* Mg$_{4}$Sb$_{2}$O$_{9}$ (P$\bar{3}$c1, #165): r²SCAN average on-site IFC (Mg) 170 N/m, average on-site IFC (Sb) 605 N/m, average on-site IFC (O) 234 N/m
* ordered Mg$_{0.5}$Hg$_{0.5}$S (R3m, #160): r²SCAN average on-site IFC (Mg) 103 N/m, average on-site IFC (Hg) 72 N/m, average on-site IFC (S) 119 N/m
* Ba3LaScS6 (R-3c): r2SCAN+rVV10 average on-site IFC (Ba) 71 N/m, average on-site IFC (La) 146 N/m, average on-site IFC (Sc) 140 N/m, average on-site IFC (S) 88 N/m
* eta-carbide Nb$_{4}$Ni$_{2}$C: r²SCAN average on-site IFC (Nb) 211 N/m, average on-site IFC (Ni) 124 N/m, average on-site IFC (C) 266 N/m
* Dy$_{4}$Rh$_{7}$Ge$_{6}$ (Im$\bar{3}$m, #229): r²SCAN average on-site IFC (Dy) 124 N/m, average on-site IFC (Rh) 168 N/m, average on-site IFC (Ge) 155 N/m
* Al$_{2}$SnTe (I$\bar{4}$2d, #122): r2SCAN+rVV10 average on-site IFC (Al) 116 N/m, average on-site IFC (Sn) 148 N/m, average on-site IFC (Te) 104 N/m
* CaRuF6 (P312): r²SCAN average on-site IFC (Ca) 134 N/m, average on-site IFC (Ru) 720 N/m, average on-site IFC (F) 130 N/m
* Na2UTe2O10 (No. 12): r²SCAN average on-site IFC (Na) 38 N/m, average on-site IFC (U) 733 N/m, average on-site IFC (Te) 702 N/m, average on-site IFC (O) 234 N/m
* Pd$_{5}$AgP (P4/mmm, #123): r²SCAN average on-site IFC (Pd) 129 N/m, average on-site IFC (Ag) 123 N/m, average on-site IFC (P) 139 N/m
* Sb$_{2}$O$_{2}$(SO$_{4}$) (P2$_{1}$2$_{1}$2, #18): r2SCAN+rVV10 average on-site IFC (Sb) 294 N/m, average on-site IFC (S) 1176 N/m, average on-site IFC (O) 302 N/m
* Ba$_{2}$MgSeO$_{6}$ (Fm$\bar{3}$m, #225): r²SCAN average on-site IFC (Ba) 155 N/m, average on-site IFC (Mg) 96 N/m, average on-site IFC (Se) 560 N/m, average on-site IFC (O) 175 N/m
* CsGa3S5 (P21/c): r2SCAN+rVV10 average on-site IFC (Cs) 25 N/m, average on-site IFC (Ga) 194 N/m, average on-site IFC (S) 147 N/m
* CaFeOSe (Cmc2$_{1}$, #36): r²SCAN average on-site IFC (Ca) 95 N/m, average on-site IFC (Fe) 162 N/m, average on-site IFC (O) 178 N/m, average on-site IFC (Se) 94 N/m
* Ba$_{2}$SiO$_{2}$S$_{2}$ (P2$_{1}$/m, #11): r²SCAN average on-site IFC (Ba) 82 N/m, average on-site IFC (Si) 526 N/m, average on-site IFC (O) 228 N/m, average on-site IFC (S) 129 N/m
* Nb$_{4}$SiTe$_{4}$ (Pbam, #55): r2SCAN+rVV10 average on-site IFC (Nb) 235 N/m, average on-site IFC (Si) 279 N/m, average on-site IFC (Te) 108 N/m
* MnTaMoO6 (P42nm): r2SCAN+U average on-site IFC (Mn) 148 N/m, average on-site IFC (Ta) 417 N/m, average on-site IFC (Mo) 459 N/m, average on-site IFC (O) 211 N/m
* NiSb$_{2}$F$_{12}$ (P$\bar{1}$, #2): r2SCAN+U+rVV10 average on-site IFC (Ni) 217 N/m, average on-site IFC (Sb) 795 N/m, average on-site IFC (F) 171 N/m
* kusachiite (Bi$_{2}$CuO$_{4}$): r²SCAN average on-site IFC (Bi) 213 N/m, average on-site IFC (Cu) 241 N/m, average on-site IFC (O) 158 N/m
* Cs$_{2}$MnF$_{5}$ (P4/mmm, #123): r2SCAN+U average on-site IFC (Cs) 34 N/m, average on-site IFC (Mn) 413 N/m, average on-site IFC (F) 98 N/m
* C2H14CuF8N2O4V2 (P-1): r2SCAN+U+rVV10 average on-site IFC (F) 119 N/m
* lutetium metaphosphate (Cc): r²SCAN average on-site IFC (Lu) 265 N/m, average on-site IFC (P) 1050 N/m, average on-site IFC (O) 399 N/m
* PrMnGeO$_{5}$ (P$\bar{1}$, #2): r2SCAN+U average on-site IFC (Pr) 199 N/m, average on-site IFC (Mn) 308 N/m, average on-site IFC (Ge) 580 N/m, average on-site IFC (O) 227 N/m
* Na$_{6}$CaI$_{8}$ (Fm$\bar{3}$m, #225): r2SCAN+rVV10 average on-site IFC (Na) 24 N/m, average on-site IFC (Ca) 68 N/m, average on-site IFC (I) 37 N/m
* Cu2HgSnSe3S (Cm): r²SCAN average on-site IFC (Cu) 58 N/m, average on-site IFC (Hg) 63 N/m, average on-site IFC (Sn) 173 N/m, average on-site IFC (Se) 119 N/m, average on-site IFC (S) 128 N/m
* MgNi2O3 (P-3m1): r2SCAN+U average on-site IFC (Mg) 186 N/m, average on-site IFC (Ni) 206 N/m, average on-site IFC (O) 185 N/m
* NaLiNb$_{2}$Se$_{4}$ (P$\bar{3}$m1, #164): r²SCAN average on-site IFC (Na) 42 N/m, average on-site IFC (Li) 28 N/m, average on-site IFC (Nb) 264 N/m, average on-site IFC (Se) 158 N/m
* YSi2 (C2/m): r²SCAN average on-site IFC (Y) 128 N/m, average on-site IFC (Si) 152 N/m
* Cu$_{2}$HgSnTeS$_{3}$ (Cm, #8): r²SCAN average on-site IFC (Cu) 54 N/m, average on-site IFC (Hg) 62 N/m, average on-site IFC (Sn) 177 N/m, average on-site IFC (Te) 129 N/m, average on-site IFC (S) 120 N/m
* ZrTiS4 (P2/m): r2SCAN+rVV10 average on-site IFC (Zr) 178 N/m, average on-site IFC (Ti) 129 N/m, average on-site IFC (S) 129 N/m
* Ba$_{2}$P$_{7}$Cl (P2$_{1}$/m, #11): r2SCAN+rVV10 average on-site IFC (Ba) 59 N/m, average on-site IFC (P) 186 N/m, average on-site IFC (Cl) 30 N/m
* Hf$_{3}$Ni$_{20}$B$_{6}$ (Fm$\bar{3}$m, #225): r²SCAN average on-site IFC (Hf) 200 N/m, average on-site IFC (Ni) 178 N/m, average on-site IFC (B) 153 N/m